Compound  Space group  Functional  Direct-transition absorption onset at α = 1 × 10⁴ cm⁻¹ [eV]  Computed absorption onset energy minus bandgap [eV]  Direct-transition absorption onset at α = 10 × 10⁴ cm⁻¹ [eV]  Absorption coefficient at 589 nm from direct transitions [per μm]  Ideal solar conversion efficiency of a 0.5 micron thick PV cell without phonon-assisted absorption [%]
monoclinic C18H16FNO2  P2_1  r2SCAN+rVV10 shifted to the HSE06 gap  3.86  0.01  3.86  0.00  0.1